First-principles data

With PBEsol, we obtain for AlNi₂ (space group Pnma) a cell volume V (Z = 4) of 134.3 Å³ and a volume per atom of 11.19 Å³.
With SevenNet-0 (machine-learned potential), we obtain for Hf₂PbBaO₆ (space group P4/mmm) a unit cell volume of 146.0 Å³ and a number of atoms in the cell of 10.
Calculations on Cu₂V (space group Immm) with HSE06 yield a unit cell volume of 72.77 Å³ and a number of formula units Z of 2.
With PBE, we obtain for AlCo₃ (space group P3̄m1) (remark: not the ground state) a unit cell volume (4 atoms) of 46.36 Å³.
Calculations on ZnLaSiSb (space group Pmmn) with r2SCAN+rVV10 yield a volume of the conventional unit cell of 378.6 Å³, a number of formula units Z of 4 and a volume per atom of 23.66 Å³.
With PET-OMAD-S (machine-learned potential), we obtain for half-Heusler LiCdAs (space group F-43m) a unit cell volume of 242.3 Å³ and a number of formula units Z of 4.
With r2SCAN+SOC, we obtain for hexagonal NiSrO₃ a volume of the conventional unit cell of 118.6 Å³ and a number of formula units Z of 2.
With PBEsol, we obtain for Ni₂PBr (space group P4̄m2) a conventional cell volume of 66.80 Å³ and a number of atoms in the cell of 4.
Calculations on Al₄GaRhY (space group P4/mmm) with r2SCAN yield a unit-cell volume (7 atoms) of 125.2 Å³.
With LAK, we obtain for InAlTe₂ (space group P4/mmm) a unit cell volume of 117.0 Å³ and a number of formula units Z of 1.
With HSE06+D3, we obtain for BiAs₅Se₆Te₃ (space group P3m1) a cell volume V of 377.6 Å³ and a number of formula units Z of 1.
Calculations on Y₂AsSe (space group P4/mmm) with r2SCAN+rVV10 yield a cell volume V (Z = 1) of 95.84 Å³.
With r2SCAN, we obtain for AlGaTa (space group Cmcm) a unit-cell volume (Z = 4) of 192.5 Å³.
Calculations on InCdScO₄ (space group R3m) with MACE-MPA-0 (machine-learned potential) yield a unit cell volume (hexagonal axes, Z = 3) of 298.6 Å³.
With AM05, we obtain for Ga₃InO₆ (space group R3̄) a unit-cell volume (hexagonal axes, 30 atoms) of 338.8 Å³.
Calculations on PtCa₂O₄ (space group Pbca) with r2SCAN yield a volume of the unit cell of 354.8 Å³ and a number of atoms in the cell of 28.
With PET-OMat-S (machine-learned potential), we obtain for IrPd2NiGe2 (space group P-4m2) a volume of the unit cell of 89.53 Å³, a number of formula units Z of 1 and a volume per atom of 14.92 Å³.
Calculations on GaAlN2 (space group Pmn21) with TPSS yield a cell volume V of 88.50 Å³, a number of atoms in the cell of 8 and a volume per atom of 11.06 Å³.
With r2SCAN, we obtain for beta-TaNO (space group P21/c) a unit-cell volume of 128.6 Å³ and a number of formula units Z of 4.
Calculations on Au2ZnGeS4 (space group I-42m) with PBEsol yield a unit cell volume of 331.7 Å³ and a number of atoms in the cell of 16.
Calculations on Hf3SnS7Se (space group P3m1) with MACE-MPA-0+D3(BJ) (machine-learned potential) yield a unit cell volume (Z = 1) of 265.7 Å³.
With r2SCAN+rVV10, we obtain for Zn₃K₂GeP₄ (space group Cm) a volume of the conventional unit cell (Z = 2) of 431.2 Å³.
Calculations on zinc blende BiGa with r2SCAN yield a unit-cell volume of 255.2 Å³, a number of formula units Z of 4 and a volume per atom of 31.90 Å³.
Calculations on PdNi₂Y₃ (space group P4/mmm) with r2SCAN yield a unit-cell volume (Z = 1) of 119.3 Å³.
Calculations on Al₄Ga₃TlI₁₆ (space group P2) with HSEsol yield a conventional cell volume of 944.2 Å³ and a number of formula units Z of 1.
With PET-OMat-S (machine-learned potential), we obtain for Ta₄CN (space group C2/m) a volume of the unit cell (Z = 2) of 164.7 Å³.
Calculations on HfMnH7 (space group R3m) with PBE yield a volume of the unit cell (hexagonal axes, Z = 3) of 186.8 Å³.
With PBEsol, we obtain for HfN (space group P6₃/mmc) a cell volume of 45.54 Å³, a number of formula units Z of 2 and a volume per atom of 11.38 Å³.
With TM, we obtain for BaGeP2S8 (space group C2/m) a cell volume V of 546.6 Å³ and a number of formula units Z of 2.
With HSE06, we obtain for GaNiMo₂ (space group F4̄3m) a volume of the unit cell of 225.4 Å³ and a number of formula units Z of 4.
Calculations on Li7Mo8O16 (space group Cm) with r2SCAN+U yield a conventional cell volume (Z = 2) of 657.8 Å³ and a volume per atom of 10.61 Å³.
Calculations on BiAu₃Na₂RbSb (space group R3m) with HSE12 yield a unit cell volume (hexagonal axes, Z = 3) of 675.1 Å³.